When C6H12O14P2Zn (space group P-1) is calculated with r2SCAN+rVV10, the m<sub>h</sub>* (7° from b) is 5.6 m₀, the hole effective mass m<sub>h</sub>* at 6° from the (100) normal is 11 m₀ and the effective mass of holes at 6° to the ab-plane normal is 33 m₀.